Computed values

InGaP2 (space group P3m1) / PBE / cell volume 283.4 Å³ / number of formula units Z 3
CoV2O4 (space group I41/amd) / r2SCAN+U / cell volume 299.3 Å³ / number of atoms in the cell 28 / volume per atom 10.69 Å³
Y5Sc3Sb6As2 (space group R-3m, no. 166) / PET-OMAD-S+D3(BJ) (machine-learned potential) / cell volume (hexagonal axes, Z = 3) 1194 Å³
β-indium monoselenide / vdW-DF-cx / cell volume 239.8 Å³ / number of formula units Z 4
SrCuSb (space group P6_3/mmc, no. 194) / r2SCAN / cell volume (6 atoms) 156.6 Å³
Ca4Mg4SnGe3 (space group I4mm, no. 107) / MACE-MPA-0 (machine-learned potential) / cell volume 592.4 Å³ / number of atoms in the cell 24
Sr2Pb (space group Pnma, no. 62) / PBE / cell volume (Z = 4) 478.0 Å³
Ba2BiPbO6 (space group C2/m, no. 12) / MS2 / cell volume 324.8 Å³ / number of atoms in the cell 20 / volume per atom 16.24 Å³
Hg4Po3Te (space group Pm-3m, no. 221) / OFR2 / cell volume (8 atoms) 232.0 Å³ / volume per atom 29.00 Å³
Al2Ga2NAs3 (space group Pm, no. 6) / GFN1-xTB (tight binding) / cell volume (8 atoms) 157.3 Å³
Bi2CdZrO6 (space group R3, no. 146) / r2SCAN / cell volume (hexagonal axes) 445.5 Å³ / number of atoms in the cell 30
La2RuOsP2O2 (space group P-4m2, no. 115) / r2SCAN / cell volume 139.7 Å³ / number of atoms in the cell 8 / volume per atom 17.46 Å³
LiSbOS (space group Pca2_1, no. 29) / r2SCAN+rVV10 / cell volume 296.5 Å³ / number of atoms in the cell 16
In3AsSb2 (space group P-4m2, no. 115) / OFR2 / cell volume (Z = 2) 386.9 Å³ / volume per atom 32.24 Å³
SrMnSb2 (space group P4/nmm, no. 129) / r2SCAN / cell volume 227.8 Å³ / number of atoms in the cell 8
cesium silver indium chloride double perovskite (space group Fm-3m, no. 225) / PET-OMAD-S (machine-learned potential) / cell volume 1119 Å³ / number of formula units Z 4 / volume per atom 27.97 Å³
ScAlN2 (space group P-6m2, no. 187) / PBE / cell volume 47.71 Å³ / number of formula units Z 1 / volume per atom 11.93 Å³
NaAg2SbS4 (space group I-42m, no. 121) / PET-OMAD-S (machine-learned potential) / cell volume 392.2 Å³ / number of formula units Z 2
K3W2Cl9 (space group P63/m) / HSEsol / cell volume 720.2 Å³ / number of atoms in the cell 28 / volume per atom 25.72 Å³
BaFe2O4 (space group P6322) / HSE06 / cell volume (14 atoms) 228.3 Å³
CdRh2In (space group Fm-3m, no. 225) / SG4 / cell volume (Z = 4) 257.0 Å³ / volume per atom 16.06 Å³
Ga3OBr5 (space group P-1) / r2SCAN+rVV10 / cell volume (Z = 2) 518.2 Å³
magnesium gallium selenide (space group Fd-3m, no. 227) / HSE06 / cell volume 1282 Å³ / number of formula units Z 8
Fe3Rh4In (space group P4/mmm, no. 123) / r2SCAN / cell volume (Z = 1) 113.7 Å³